Task: estimate the r²SCAN+U result for monoclinic TlPb2PuBr8 (P2/m, No. 10).
Answer: energy above the convex hull 43 meV per atom and density 5.45 g cm⁻³

Q: What does r2SCAN give for LiCuSnS3 (P21/m)?
A: The energy above the convex hull is 57 meV per atom, the atomisation energy per atom is 3.62 eV atom⁻¹, the density is 4.06 g cm⁻³ and the DFT+SOC formation energy is -0.687 eV atom⁻¹.

Task: estimate the r²SCAN+U+rVV10 result for monoclinic NaCaMnCl5 (C2/c, No. 15).
Answer: energy above the convex hull 73 meV per atom and density 2.26 g cm⁻³

Q: What does r²SCAN+rVV10 give for cubic Fr2CuAsCl6 (Fm-3m, No. 225)?
A: The energy above the convex hull is 33 meV per atom, the density is 5.07 g cm⁻³ and the DFT+SOC formation energy is -1.434 eV atom⁻¹.

Q: What does r²SCAN+rVV10 give for VOCl3 (Pnma)?
A: The energy above the convex hull is 7 meV per atom, the atomisation energy per atom is 4.03 eV atom⁻¹ and the density is 2.33 g cm⁻³.

Q: What does r²SCAN+rVV10 give for monoclinic Al2SeS2 (C2/m, No. 12)?
A: The energy above the convex hull is 50 meV per atom, the atomisation energy per atom is 4.39 eV atom⁻¹ and the density is 3.08 g cm⁻³.

Q: What does r2SCAN give for rhombohedral K2HfTe3O12 (R-3m, No. 166)?
A: The energy above the convex hull is 0.0 meV per atom, the atomisation energy per atom is 4.48 eV atom⁻¹, the density is 5.11 g cm⁻³ and the DFT+SOC formation energy is -1.744 eV atom⁻¹.

Task: estimate the r²SCAN+rVV10 result for Hg2IBr (I4mm).
Answer: energy above the convex hull 4 meV per atom, atomisation energy per atom 1.49 eV atom⁻¹, density 7.74 g cm⁻³ and DFT+SOC formation energy -0.380 eV atom⁻¹

Task: estimate the r²SCAN+rVV10 result for orthorhombic ordered Rb0.5K0.5CdCl3 (Cmcm, No. 63).
Answer: energy above the convex hull 92 meV per atom, atomisation energy per atom 2.96 eV atom⁻¹ and density 3.09 g cm⁻³

Q: What does r2SCAN give for monoclinic ErAgW2O8 (C2/m, No. 12) (remark: 4f levels left out)?
A: The energy above the convex hull is 0.0 meV per atom, the density is 8.54 g cm⁻³ and the DFT+SOC formation energy is -2.464 eV atom⁻¹.

Q: What does r²SCAN+rVV10 give for Ba4Gd2Cd3S10 (Cmc21)?
A: The energy above the convex hull is 7 meV per atom, the atomisation energy per atom is 4.69 eV atom⁻¹ and the density is 5.07 g cm⁻³.

Q: What does r²SCAN+rVV10 give for AgBrF5 (P-1)?
A: The energy above the convex hull is 26 meV per atom, the atomisation energy per atom is 2.40 eV atom⁻¹ and the density is 4.38 g cm⁻³.

Task: estimate the r2SCAN result for trigonal YCrPoO6 (P-31c, No. 163).
Answer: energy above the convex hull 136 meV per atom, atomisation energy per atom 5.10 eV atom⁻¹, density 6.38 g cm⁻³ and DFT+SOC formation energy -2.038 eV atom⁻¹

Q: What does r²SCAN+U give for trigonal terbium iron borate (TbFe3(BO3)4) (P3121, No. 152) (remark: 4f levels left out)?
A: The energy above the convex hull is 18 meV per atom, the density is 4.69 g cm⁻³ and the μ_net without 4f moments is 0.00 μB per formula unit.

Q: What does r2SCAN give for orthorhombic CaPdAs (Pnma, No. 62)?
A: The energy above the convex hull is 0.0 meV per atom, the atomisation energy per atom is 4.07 eV atom⁻¹ and the density is 5.70 g cm⁻³.

Task: estimate the r²SCAN+rVV10 result for trigonal iridium(III) bromide (IrBr3) (P-31m, No. 162).
Answer: energy above the convex hull 10 meV per atom, atomisation energy per atom 3.39 eV atom⁻¹, density 6.73 g cm⁻³ and DFT+SOC formation energy -0.376 eV atom⁻¹
When IrBr3 (C2/m) is measured, the cohesive energy is 3.06 eV per atom (heats of formation) and the formation enthalpy is -177.8 kJ/mol (298.15 K). When IrBr3 (monoclinic, C2/m) is measured, the density is 6.82 g/cm³ (298 K).

Task: estimate the r²SCAN+U+rVV10 result for MnAl2I2Br6 (C2/m).
Answer: energy above the convex hull 9 meV per atom, density 3.82 g cm⁻³ and DFT+SOC formation energy -1.120 eV atom⁻¹

Q: What does r2SCAN give for LiNp2MoO8 (Cmmm)?
A: The energy above the convex hull is 159 meV per atom, the atomisation energy per atom is 5.98 eV atom⁻¹, the density is 7.32 g cm⁻³ and the DFT+SOC formation energy is -2.752 eV atom⁻¹.

Q: What does r2SCAN give for monoclinic Fe3Se4S2 (Pm, No. 6)?
A: The energy above the convex hull is 47 meV per atom, the atomisation energy per atom is 3.68 eV atom⁻¹ and the density is 6.52 g cm⁻³.

Task: estimate the r2SCAN result for orthorhombic Ba3MgSi2 (Ibam, No. 72).
Answer: energy above the convex hull 77 meV per atom, atomisation energy per atom 3.25 eV atom⁻¹ and density 3.92 g cm⁻³

Q: What does r²SCAN+rVV10 give for monoclinic C5H12ClNO2 (P21, No. 4)?
A: The energy above the convex hull is 97 meV per atom, the atomisation energy per atom is 4.20 eV atom⁻¹ and the density is 1.39 g cm⁻³.

Task: estimate the r²SCAN+rVV10 result for monoclinic C14H10Cl2Fe2O4Si (C2/c, No. 15).
Answer: energy above the convex hull 330 meV per atom, atomisation energy per atom 5.17 eV atom⁻¹ and density 1.89 g cm⁻³

Task: estimate the r2SCAN result for K3CaHg2F9 (P-3m1).
Answer: energy above the convex hull 54 meV per atom, atomisation energy per atom 3.54 eV atom⁻¹, density 4.46 g cm⁻³ and DFT+SOC formation energy -2.637 eV atom⁻¹

Task: estimate the r²SCAN+U result for PbCdCoO4 (Imma).
Answer: energy above the convex hull 46 meV per atom, density 7.77 g cm⁻³ and DFT+SOC formation energy -1.193 eV atom⁻¹

Q: What does r²SCAN+U give for monoclinic RbPu(SO4)2 (P2/c, No. 13)?
A: The energy above the convex hull is 0.0 meV per atom and the density is 4.65 g cm⁻³.

Q: What does r²SCAN+U+rVV10 give for FeI3Br4 (Imm2)?
A: The energy above the convex hull is 132 meV per atom, the density is 3.93 g cm⁻³ and the DFT+SOC formation energy is -0.226 eV atom⁻¹.

Q: What does r²SCAN+rVV10 give for monoclinic MgInF3 (C2/m, No. 12)?
A: The energy above the convex hull is 94 meV per atom, the atomisation energy per atom is 4.41 eV atom⁻¹ and the density is 4.12 g cm⁻³.

Q: What does r2SCAN give for trigonal Ra3Si6O9N4 (P3, No. 143)?
A: The energy above the convex hull is 0.0 meV per atom, the atomisation energy per atom is 6.10 eV atom⁻¹, the density is 5.39 g cm⁻³ and the DFT+SOC formation energy is -2.593 eV atom⁻¹.

Task: estimate the r²SCAN+rVV10 result for orthorhombic Sr2MgBiSb (Cmc21, No. 36).
Answer: energy above the convex hull 0.0 meV per atom, atomisation energy per atom 3.26 eV atom⁻¹, density 5.14 g cm⁻³ and DFT+SOC formation energy -1.034 eV atom⁻¹

Q: What does r²SCAN+U give for rhombohedral NaNiAsO4 (R-3, No. 148)?
A: The energy above the convex hull is 0.0 meV per atom and the density is 3.92 g cm⁻³.

Q: What does r²SCAN+U+rVV10 give for monoclinic V3IBr7 (Cm, No. 8)?
A: The energy above the convex hull is 21 meV per atom, the density is 4.51 g cm⁻³ and the DFT+SOC formation energy is -1.015 eV atom⁻¹.

Q: What does r²SCAN+rVV10 give for monoclinic YAg3Sc2Te6 (C2/m, No. 12)?
A: The energy above the convex hull is 65 meV per atom, the atomisation energy per atom is 4.03 eV atom⁻¹, the density is 6.45 g cm⁻³ and the DFT+SOC formation energy is -0.908 eV atom⁻¹.